Simulation summary

compound; space group; system; method; remark; result; measured
Y2Se3; C2/c; -; GW (G0W0 from r2SCAN); -; computed smallest valence-to-conduction band gap at the same k-point 2.548 eV; -
tetragonal Nb3Si2(100)/orthorhombic Te2SO7(010); -; -; r2SCAN+rVV10; this method failed a lab check: work of separation; work of interfacial separation 1.72 J/m²; -
Mn1 Ta2 Te6; C2/m; (20-1) slab, outermost layer Te, subsurface 2 Te; r2SCAN+rVV10; -; vacuum work function 5.0 eV; -
P2 Sb1 Sc4; Cmcm; -; r2SCAN; -; density of states at the Fermi energy including spin-orbit interaction 0.61 per eV per atom; -
Fe1 O4 Sr2; P2_1/c; -; r2SCAN+U; -; "d_NN(Fe–O) 1.76 Å; d_NN(Sr–O) 2.45 Å"; -
La1 Si4 Sr2; Immm; -; r2SCAN; -; net magnetization 0.0 μ_B/atom; -
Al1 Mn1 Pd1 Pt1; F-43m; -; r2SCAN; -; "plasma energy 4.82 eV; root-mean-square Fermi velocity 6.23 ×10⁵ m/s; interconnect figure of merit ρλ 13.7 ×10⁻¹⁶ Ω m²"; -
Ga2AlAsTe3; Cm; -; r2SCAN+rVV10 and r2SCAN; signs depend on the cell's orientation; "piezoelectric constant d31 -0.9 pC/N; piezoelectric constant d32 -1.0 pC/N; piezoelectric constant d33 -1.0 pC/N; piezoelectric constant d35 0.5 pC/N"; -
B4 Nb1 Zr1; P6/mmm; -; r2SCAN; -; "electrical resistivity due to phonon scattering at 300 K in the direction of highest conductivity, calculated with r²SCAN 6.17 uOhm cm; resistivity anisotropy ρ_max/ρ_min (r2SCAN) 1.26; Ziman resistivity ρ_e-ph at T = 77 K (r²SCAN) 0.41 uOhm cm; r2SCAN phonon-limited TCR at 300 K 0.491 % per K; Drude momentum relaxation time at T = 300 K calculated with r²SCAN 15.0 fs; plasma energy ħω_p (r2SCAN) 7.01 eV"; -
Ac1 Ce1 K2 Se4; P2/m; -; r2SCAN+rVV10 shifted to the HSE06 gap; -; "RI (λ = 589 nm, ⊥ ab plane) 2.03; real part of the refractive index for E ∥ b at 589 nm 2.14; refractive index along the a axis at 589 nm 2.14"; -
Y5ZrZn6; Cmmm; -; r2SCAN; -; g(E_F) 0.70 per eV per atom; -
Cr1 Cu1 O8 W2; C2/c; -; r2SCAN+U; -; "electron effective mass in a direction tilted 13 degrees from the perpendicular to the ab plane 1.9 mₑ; effective electron mass at 13° to the a direction 4.0 mₑ; effective electron mass in the b direction 6.5 mₑ"; -
antimony telluride; Fdd2; -; r2SCAN+rVV10; -; computed VBM–CBM gap 0.0 eV; Sb2Te3 (tetradymite, R-3m): band gap = 0.3 eV (298 K)
Y2MgFeC; P4/mmm; -; r2SCAN; -; mean atomic volume 19 Å3/atom; -
Hf1 S2 Se2 V1; P-3m1; -; HSE06; doubtful: it includes the strain energy of another functional's geometry; formation energy per atom -1.3 eV atom⁻¹; -
Mg1 Te3 Y2; R-3c; -; r2SCAN+rVV10; -; "EFG V_zz (Te) 7.87 ×10²¹ V/m²; asymmetry parameter of the electric field gradient at Te 0.83"; -
Cd4MgS4Se; R3m; +2.4% biaxial strain in the (11-20) plane; r2SCAN; -; mean atomic volume 26 Å3/atom; -
In2 Rb4 S5; P-1; -; HSE06; -; "computed E_g (direct) 3.15 eV; computed band gap with SOC 3.15 eV"; -
strontium metaniobate; P6_3/mcm; -; r2SCAN; -; D_calc 4.71 g/cm3; SrNb2O6 (monoclinic, P21/c): density = 5.11 g/cm³ (298 K)
F6 Mg1 Na1 Rb2; Fm-3m; -; r2SCAN; without LO-TO splitting; highest-frequency Γ mode without LO–TO splitting 447 cm⁻¹; -
ytterbium orthoaluminate; Pnma; -; r2SCAN; -; bulk modulus B 217 GPa; -
monoclinic Pt3Si(10-1)/cubic GaAs(110); -; -; r2SCAN+rVV10; -; "shortest film–substrate distance 2.32 Å; interfacial dipole energy 0.79 eV"; -
Li3 Mn1 O6 Pt1; C2; -; r2SCAN+SOC; -; "anisotropy constant K 19.5 MJ/m³; magnetic anisotropy energy (MAE) 13 meV per magnetic atom"; -
Zr3BN5; P3; -; r2SCAN; -; mean atomic volume 14 Å3/atom; -
AuInO2; R-3m; electrons; HSE06+SOC; -; "600 K Seebeck coefficient when doped to 1e+18 carriers per cubic centimeter -477 μV/K; 600 K Seebeck coefficient when doped to 1e+19 carriers per cubic centimeter -282 μV/K; 600 K Seebeck coefficient when doped to 1e+20 carriers per cubic centimeter -112 μV/K"; -
Mo5 Nb2 Ta1; I4/mmm; -; HSE12+SOC; -; mean atomic volume 16 Å3/atom; -
amorphous In90Ge10 oxide; -; -; r2SCAN+rVV10; a learned potential made the glass; "material density 6.657 g/cm3; Young's modulus 102.828 GPa; mean number of nearest neighbours around a cation 5.517; average bond length d_avg 2.130 Å; energy of formation -1.779 eV atom⁻¹"; -
S4 Sn1 Ti1; P222_1; 2 + 2 superlattice; PET-OMat-S (machine-learned potential); -; "Voigt–Reuss–Hill shear modulus 7.10 GPa; Hill Young's modulus E_H 17.31 GPa; Poisson's ratio (Voigt–Reuss–Hill average) 0.220; polycrystalline longitudinal sound velocity 2.639 km/s; v_t (polycrystal) 1.582 km/s; Debye temperature from elastic constants 170.0 K"; -
Ag1 Ba2 Zn2; C2/m; -; r2SCAN; -; "elastic constant C44 7.5 GPa; elastic constant C55 9.2 GPa; elastic constant C66 8.4 GPa; elastic constant C15 -2.6 GPa; elastic constant C25 -1.4 GPa; elastic constant C35 -3.9 GPa"; -
MgPd4Au3; I4/mmm; -; r2SCAN; -; ρλ figure of merit along the worst transport axis 18.9 ×10⁻¹⁶ Ω m²; -
F6 Ge1 Na1 Rb1; P312; -; PBE0; -; computed VBM–CBM gap 9.2 eV; -
Ge3 La5 Se1; P6_3/mcm; -; r2SCAN; -; "⟨V_Bader⟩(La) 24.9 Å³; ⟨V_Bader⟩(Ge) 36.8 Å³; ⟨V_Bader⟩(Se) 27.3 Å³"; -